{"compound": "Fe6PtGa", "space_group": "P4/mmm", "method": "PBE+rVV10L", "total spin moment per formula unit [μB]": 14.77}
{"compound": "Mo₄Ni₃Al₅B₄", "space_group": "I4̄m2", "method": "DFT-r2SCAN", "magnetic moment per formula unit [μB]": 0.00}
{"compound": "La₂FeRhO₆", "space_group": "R3̄", "method": "DFT (LDA)", "M_tot [μB per formula unit]": 0.03}
{"compound": "TlAgCdSe₂", "space_group": "P3m1", "method": "r²SCAN+rVV10", "total magnetic moment per formula unit [μB]": 0.00}
{"compound": "Sr₂LaCu₄O₈", "space_group": "Cmmm", "method": "DFT-r2SCAN", "total magnetic moment per formula unit [μ_B]": 0.00}
{"compound": "TlBr", "space_group": "I41md", "method": "vdW-DF-cx", "M_tot [μB per formula unit]": 0.00}
{"compound": "Gd₂Pt₃Si₂", "space_group": "Pbam", "method": "PBE+U", "magnetic moment [μB per formula unit]": 0.00}
{"compound": "U₂MoWB₈", "space_group": "Amm2", "method": "DFT-PBEsol", "remark": "doubtful; another spin order may be lower", "magnetic moment per formula unit [μB]": 1.00}
{"compound": "ZnBeVN3", "space_group": "Cc", "method": "r²SCAN+rVV10", "M_tot [μB per formula unit]": 0.00}
{"compound": "RbFeZnAs2", "space_group": "Cmme", "method": "r²SCAN+rVV10", "magnetic moment [μB/formula unit]": 0.00}
{"compound": "Sc7HfO4N4", "space_group": "P4/mmm", "method": "DFT-PBEsol", "net magnetic moment [μB/formula unit]": 0.00}
{"compound": "NaEuBO3", "space_group": "C2/m", "method": "DFT-r2SCAN", "net moment [μB/formula unit]": 7.00}
{"compound": "MoRu₃", "space_group": "Fm3̄m", "method": "RPBE", "remark": "another spin order may be lower", "net magnetic moment [μB per formula unit]": 2.52}
{"compound": "Hf₃ZrFe₈", "space_group": "R3m", "method": "HSE12", "remark": "another spin order may be lower", "net moment per formula unit [μB]": 15.98}
{"compound": "LaGe₅", "space_group": "Immm", "method": "DFT-r2SCAN", "net magnetic moment [μB/formula unit]": 0.00}
{"compound": "FeCoPt₂", "space_group": "P4/mmm", "method": "DFT-r2SCAN", "magnetic moment [μB per formula unit]": 5.98}
{"compound": "Cr₃MnB₄", "space_group": "Pmm2", "method": "DFT-PBE", "total magnetic moment per formula unit [μ_B]": 0.00}
{"compound": "CaYPd₄Au₂", "space_group": "I4/mmm", "method": "DFT-r2SCAN", "net magnetic moment [μB/formula unit]": 0.00}
{"compound": "ThU₃Re₈", "space_group": "Cm", "method": "DFT-r2SCAN", "remark": "the magnetic order is undecided", "total magnetic moment [μB per formula unit]": 4.9}
{"compound": "MgFeB4", "space_group": "Pbam", "method": "DFT-r2SCAN", "total magnetic moment per formula unit [μB]": 0.00}
{"compound": "YPt₄Ga", "space_group": "P6/mmm", "method": "DFT-r2SCAN", "net magnetic moment [μB per formula unit]": 0.00}
{"compound": "SbPSe₃", "space_group": "R3m", "method": "r²SCAN+rVV10", "magnetic moment per formula unit [μB]": 0.00}
{"compound": "Y₂Pd₆B", "space_group": "Fm3̄m", "method": "DFT-r2SCAN", "magnetic moment [μB per formula unit]": 0.00}
{"compound": "Nd₂CrN₃S", "space_group": "P4/nmm", "method": "DFT-r2SCAN", "remark": "4f moments left out", "total magnetic moment per formula unit [μB]": 0.00}